First-principles data

Crystal, Symmetry, Case, Method, Remark, Result
tetragonal NbCu3O4, I-42m, -, HSE06+SOC, -, intrinsic a-axis conductivity normalised by the relaxation time τ at 900 K 0.0042 ×10¹⁸ per Ω m s; intrinsic electrical conductivity in the c direction divided by the relaxation time at 900 K 0.0044 ×10¹⁸ per Ω m s
tetragonal Bi2BaRb2O7, I4/mmm, -, r²SCAN, -, density of states at the Fermi energy 0.19 per eV per atom
orthorhombic InMg2SbN4, Pmn21, temperature: 300, "Boltzmann equation in PET-MAD, on a structure that the potential relaxed and DFT didn't", -, "average lattice thermal conductivity at room temperature from the Boltzmann transport equation with a machine-learned potential 48.18 W m-1 K-1; MLIP-BTE lattice thermal conductivity κL in the best-conducting direction at room temperature 59.54 W m-1 K-1; smallest principal value of the MLIP-based BTE lattice thermal conductivity tensor at room temperature 37.34 W m-1 K-1; κph anisotropy ratio (max/min, 300 K, MLFF + BTE) 1.59; directionally averaged lattice thermal conductivity κL of the isotopically pure crystal at room temperature from the phonon BTE with an ML potential 49.38 W m-1 K-1; mean frequency-normalised phonon linewidth at room temperature from MLIP-based Boltzmann transport 0.43 %"
hexagonal Au2Pd3Mg, P-62m, -, r²SCAN, -, calculated fundamental gap including spin–orbit effects 0.00 eV
HfAu8Zn2, C2/m, -, r²SCAN, -, unscreened Drude plasma frequency ħω_p 4.52 eV; lowest bare plasma energy over all polarisations 3.93 eV; −ε′/ε″ (633 nm) 0.41; solar absorptance αs (opaque) 35 %; luminous transmittance T_lum for a 10 nm thin film 19 %; spectral width of the hyperbolic regime 0.00 eV
Mg2SnGeP4, I-4, -, LDA, -, me* 0.15 m0
tetragonal SnBeCu2S4, I-4, -, an optimally tuned hybrid with spin-orbit coupling, -, calculated band gap 1.8 eV
tetragonal LiO, P42/mnm, "uniaxial strain ∥ [100]: +1.6%, transverse dimensions constant", PET-OMat-S (machine-learned potential), -, lowest optical phonon frequency at Γ (imaginary shown as negative) 164.8 cm^-1
monoclinic Ge8S3Se4Te, Cm, "neutral V_S (site 1 of 3), relative to the pure elements, supercell of 48 atoms", r²SCAN, doubtful: it includes the strain energy of another functional's geometry, ΔEf 2.3 eV
Mg6BeSe3Te4, R3m, -, HSE06, -, calculated band gap 2.7 eV
GaAl4As5, R3m, -, r²SCAN, -, average volume per atom 23 Å3/atom
K3Be2F8, R-3m, -, HSE06, -, calculated band gap in one spin channel 10.16 eV